Task: estimate the SevenNet-l3i5 (machine-learned potential) result for RbMg4SbBi2 in P4/mmm.
Answer: min. optical phonon freq. at Γ (imag. as negative) 27.17 cm-1

Q: What does rVV10 give for Nb3ZrS8 in P-3m1?
A: The min. optical phonon freq. at Γ (imag. as negative) is 94.07 cm-1.

Q: What does DFT (PBEsol) give for In4P3As in P-43m?
A: The min. optical phonon freq. at Γ (imag. as negative) is 57.14 cm-1, the directionally averaged lattice thermal conductivity κL at 300 K is 38.80 W/mK and the isotopically pure lattice thermal conductivity κ_pure at 300 K, averaged over x, y and z is 38.98 W/mK.

Task: estimate the r2SCAN meta-GGA result for SC16 GaAs (+2.25% biaxial strain in the (111) plane, other dimensions held) (remark: doubtful: differences from other cells or methods may come from unequal k-meshes, smearings or other settings).
Answer: min. optical phonon freq. at Γ (imag. as negative) 69.82 cm-1

Q: What does r2SCAN meta-GGA give for Ir2Ru4NbTa in I4/mmm (on the lattice of TaNbRu4Ni2)?
A: The min. optical phonon freq. at Γ (imag. as negative) is 106.2 cm-1.

Task: estimate the DFT (PBEsol) result for Pt3Mg in Pm-3m.
Answer: min. optical phonon freq. at Γ (imag. as negative) 121.5 cm-1

Task: estimate the DFT (PBEsol) result for beta-MoGe2 in I4/mmm (+4.5% shear strain between [001] and [100]).
Answer: min. optical phonon freq. at Γ (imag. as negative) 177.5 cm-1

Task: estimate the r2SCAN meta-GGA result for Ba2In2O5 in Ima2.
Answer: min. optical phonon freq. at Γ (imag. as negative) 79.67 cm-1